Simulation summary

We ran r²SCAN + spin-orbit coupling on electrons in ScPS4 (space group P-1) and found that its maximum PF/τ at 300 K is 8.5 ×10¹⁰ W/(m K² s), its maximum PF/τ at 600 K is 16 ×10¹⁰ W/(m K² s) and its maximum PF/τ at 900 K is 21 ×10¹⁰ W/(m K² s).
When hole carriers in Ca5MgSe6 (space group C2/m, No. 12) is calculated with r²SCAN + spin-orbit coupling, the maximum PF/τ at 300 K is 5.7 ×10¹⁰ W/(m K² s), the maximum PF/τ at 600 K is 15 ×10¹⁰ W/(m K² s) and the maximum PF/τ at 900 K is 28 ×10¹⁰ W/(m K² s).
We ran r²SCAN + spin-orbit coupling on electrons in Cu2ZrSeS2 (space group C2/m) (remark: The undoped crystal's own electrons and holes change the coefficient by 10 μV/K or more up to 10¹⁸ per cm³ at 600 K and up to 10¹⁹ at 900 K, and the second set's often at heavier doping and lower temperature too. Those values hang on the gap, and on giving electrons and holes the same relaxation time. r2SCAN usually makes a gap too narrow. HSE06 gives these bands a gap of 1.23 eV) and found that its maximum power factor per unit relaxation time (PF/τ) for Seebeck magnitudes ≥ 100 μV/K at 300 K is 6.8 ×10¹⁰ W/(m K² s).
We ran r²SCAN + spin-orbit coupling on hole carriers in BaMgPF (space group P4/nmm, No. 129) and found that its maximum PF/τ at 300 K is 21 ×10¹⁰ W/(m K² s), its maximum PF/τ at 600 K is 44 ×10¹⁰ W/(m K² s) and its maximum PF/τ at 900 K is 68 ×10¹⁰ W/(m K² s).
We ran r²SCAN + spin-orbit coupling on electrons in the conduction band of cubic SnO2 (space group Pa-3, No. 205) and found that its maximum PF/τ at 300 K is 1.7 ×10¹⁰ W/(m K² s), its maximum PF/τ at 600 K is 4.7 ×10¹⁰ W/(m K² s) and its maximum PF/τ at 900 K is 8.5 ×10¹⁰ W/(m K² s).
We ran r²SCAN + spin-orbit coupling on electrons in the conduction band of Ca2TiSnSi2O10 (space group P-1, No. 2) (remark: The electrons are so heavy that they may hop rather than move in bands, which the calculation assumes) and found that its maximum PF/τ at 300 K is 12 ×10¹⁰ W/(m K² s), its maximum PF/τ at 600 K is 12 ×10¹⁰ W/(m K² s) and its maximum PF/τ at 900 K is 11 ×10¹⁰ W/(m K² s).
We ran HSE06 + spin-orbit coupling on electrons in the conduction band of HfTiSe4 (space group P2/m, No. 10) and found that its maximum PF/τ at 300 K is 22 ×10¹⁰ W/(m K² s), its maximum PF/τ at 600 K is 62 ×10¹⁰ W/(m K² s) and its maximum PF/τ at 900 K is 94 ×10¹⁰ W/(m K² s).
We ran r²SCAN + spin-orbit coupling on electrons in the conduction band of Ba3In2O5F2 (space group I4/mmm, No. 139) and found that its maximum PF/τ at 300 K is 3.2 ×10¹⁰ W/(m K² s), its maximum PF/τ at 600 K is 8.6 ×10¹⁰ W/(m K² s) and its maximum PF/τ at 900 K is 14 ×10¹⁰ W/(m K² s).
We ran HSE06 + spin-orbit coupling on hole carriers in AgScSnS4 (space group Imma, No. 74) and found that its maximum PF/τ at 300 K is 13 ×10¹⁰ W/(m K² s), its maximum PF/τ at 600 K is 36 ×10¹⁰ W/(m K² s) and its maximum PF/τ at 900 K is 52 ×10¹⁰ W/(m K² s).
When hole carriers in YMoN3 (space group P21/m, No. 11) is calculated with r²SCAN + spin-orbit coupling, the maximum PF/τ at 300 K is 20 ×10¹⁰ W/(m K² s), the maximum PF/τ at 600 K is 45 ×10¹⁰ W/(m K² s) and the maximum PF/τ at 900 K is 59 ×10¹⁰ W/(m K² s).
We ran r²SCAN + spin-orbit coupling on hole carriers in ZnInAlTeSe3 (space group P1, No. 1) and found that its maximum PF/τ at 300 K is 10 ×10¹⁰ W/(m K² s), its maximum PF/τ at 600 K is 30 ×10¹⁰ W/(m K² s) and its maximum PF/τ at 900 K is 47 ×10¹⁰ W/(m K² s).
We ran HSE06 + spin-orbit coupling on electrons in the conduction band of Al4Sb3As (space group P-43m, No. 215) and found that its maximum power factor per unit relaxation time (PF/τ) for Seebeck magnitudes ≥ 100 μV/K at 300 K is 1.9 ×10¹⁰ W/(m K² s) and its maximum power factor per unit relaxation time (PF/τ) for Seebeck magnitudes ≥ 100 μV/K at 600 K is 25 ×10¹⁰ W/(m K² s).
When hole carriers in Sr2GeTe2S2 (space group P21/m, No. 11) is calculated with HSE06 + spin-orbit coupling, the maximum PF/τ at 300 K is 2.9 ×10¹⁰ W/(m K² s), the maximum PF/τ at 600 K is 7.8 ×10¹⁰ W/(m K² s) and the maximum PF/τ at 900 K is 13 ×10¹⁰ W/(m K² s).
We ran r²SCAN + spin-orbit coupling on electrons in the conduction band of SrHI (space group P4/nmm, No. 129) and found that its maximum PF/τ at 300 K is 9.1 ×10¹⁰ W/(m K² s), its maximum PF/τ at 600 K is 29 ×10¹⁰ W/(m K² s) and its maximum PF/τ at 900 K is 58 ×10¹⁰ W/(m K² s).
We ran HSE06 + spin-orbit coupling on electrons in the conduction band of NaBeSb (space group P63/mmc, No. 194) and found that its maximum PF/τ at 600 K is 74 ×10¹⁰ W/(m K² s) and its maximum PF/τ at 900 K is 120 ×10¹⁰ W/(m K² s).
When hole carriers in TlDySe2 (space group R-3m, No. 166) is calculated with r²SCAN + spin-orbit coupling, the maximum PF/τ at 300 K is 2.4 ×10¹⁰ W/(m K² s), the maximum PF/τ at 600 K is 6.6 ×10¹⁰ W/(m K² s) and the maximum PF/τ at 900 K is 12 ×10¹⁰ W/(m K² s).
When electrons in the conduction band of gray As (space group R-3m, No. 166) is calculated with r²SCAN + spin-orbit coupling (remark: The undoped crystal's own electrons and holes change the coefficient by 10 μV/K or more up to 10²⁰ per cm³ at 300 K, up to 10²¹ at 600 K and up to 10²¹ at 900 K, and the second set's often at heavier doping and lower temperature too. Those values, of which some even have their sign reversed, hang on the overlap, and on giving electrons and holes the same relaxation time. r2SCAN can close a real gap. HSE06 gives these bands no gap), the maximum PF/τ at 300 K is 5.6 ×10¹⁰ W/(m K² s), the maximum PF/τ at 600 K is 23 ×10¹⁰ W/(m K² s) and the maximum PF/τ at 900 K is 46 ×10¹⁰ W/(m K² s).
When electrons in the conduction band of rock-salt AgF (space group Fm-3m, No. 225) is calculated with r²SCAN + spin-orbit coupling (remark: The undoped crystal's own electrons and holes change the coefficient by 10 μV/K or more up to 10²⁰ per cm³ at 300 K, up to 10²⁰ at 600 K and up to 10²⁰ at 900 K, and the second set's often at heavier doping and lower temperature too. Those values, of which some even have their sign reversed, hang on the overlap, and on giving electrons and holes the same relaxation time. r2SCAN can close a real gap. HSE06 gives these bands a gap of 1.31 eV), the maximum PF/τ at 300 K is 1.7 ×10¹⁰ W/(m K² s), the maximum PF/τ at 600 K is 5.0 ×10¹⁰ W/(m K² s) and the maximum PF/τ at 900 K is 8.8 ×10¹⁰ W/(m K² s).
When electrons in the conduction band of CaP (space group P-62m, No. 189) is calculated with r²SCAN + spin-orbit coupling (remark: The undoped crystal's own electrons and holes change the coefficient by 10 μV/K or more up to 10¹⁸ per cm³ at 600 K and up to 10¹⁹ at 900 K, and the second set's often at heavier doping and lower temperature too. Those values hang on the gap, and on giving electrons and holes the same relaxation time. r2SCAN usually makes a gap too narrow. HSE06 gives these bands a gap of 0.97 eV), the maximum PF/τ at 300 K is 17 ×10¹⁰ W/(m K² s), the maximum PF/τ at 600 K is 61 ×10¹⁰ W/(m K² s) and the maximum PF/τ at 900 K is 110 ×10¹⁰ W/(m K² s).
When electrons in the conduction band of CuMg2GaSe4 (space group I-42m, No. 121) is calculated with r²SCAN + spin-orbit coupling, the maximum PF/τ at 300 K is 3.0 ×10¹⁰ W/(m K² s), the maximum PF/τ at 600 K is 10 ×10¹⁰ W/(m K² s) and the maximum PF/τ at 900 K is 20 ×10¹⁰ W/(m K² s).
We ran HSE06 + spin-orbit coupling on electrons in the conduction band of BaPdTe (space group I41md, No. 109) and found that its maximum PF/τ at 300 K is 28 ×10¹⁰ W/(m K² s), its maximum PF/τ at 600 K is 63 ×10¹⁰ W/(m K² s) and its maximum PF/τ at 900 K is 85 ×10¹⁰ W/(m K² s).
We ran r²SCAN + spin-orbit coupling on hole carriers in η-TiNi3 (space group P63/mmc, No. 194) (remark: The undoped crystal's own electrons and holes change the coefficient by 10 μV/K or more up to 10²¹ per cm³ at 300 K, up to 10²¹ at 600 K and up to 10²¹ at 900 K, and the second set's often at heavier doping and lower temperature too. Those values, of which some even have their sign reversed, hang on the overlap, and on giving electrons and holes the same relaxation time) and found that its maximum PF/τ at 600 K is 1.1 ×10¹⁰ W/(m K² s).
We ran HSE06 + spin-orbit coupling on electrons in the conduction band of chalcopyrite ZnGeSb2 (space group I-42d, No. 122) and found that its maximum power factor per unit relaxation time (PF/τ) for Seebeck magnitudes ≥ 100 μV/K at 300 K is 12 ×10¹⁰ W/(m K² s) and its maximum power factor per unit relaxation time (PF/τ) for Seebeck magnitudes ≥ 100 μV/K at 600 K is 47 ×10¹⁰ W/(m K² s).
When electrons in the conduction band of Cu2HgSnSe2S2 (space group C2, No. 5) is calculated with HSE06 + spin-orbit coupling, the maximum PF/τ at 300 K is 1.0 ×10¹⁰ W/(m K² s), the maximum PF/τ at 600 K is 3.0 ×10¹⁰ W/(m K² s) and the maximum PF/τ at 900 K is 7.7 ×10¹⁰ W/(m K² s).